Task: estimate the rMGGAC result for chalcopyrite CdGeP<sub>2</sub> in I-42d (-1% biaxial strain in the (110) plane).
Answer: calculated E<sub>g</sub> (direct) 1.879 eV
As measured, unstrained CdGeP2 (I-42d) has a band gap of 1.8 eV (0 K).